monoclinic Tl2Hg3S4 [#5]
functional: r²SCAN+rVV10
mass per unit volume: 7.84 g/cm³
decomposition energy ΔEd (compound minus competing phases): 62 meV/atom
E_coh: 2.39 eV atom⁻¹

cubic Ba2NiTaO6 [#225]
functional: r2SCAN meta-GGA
mass per unit volume: 7.84 g/cm³
decomposition energy ΔEd (compound minus competing phases): 74 meV/atom
E_coh: 6.08 eV atom⁻¹
N(EF): 0.14 per eV per atom